Computed values

Calculations on rhombohedral SrBaSSe in R3m with AM05 yield a conventional cell volume (hexagonal axes) of 376.4 Å³, a number of formula units Z of 3 and a volume per atom of 31.36 Å³. With BEEF-vdW, we obtain for tetragonal Tl2CdTiO4 in I-4 a cell volume of 315.1 Å³ and a number of formula units Z of 2.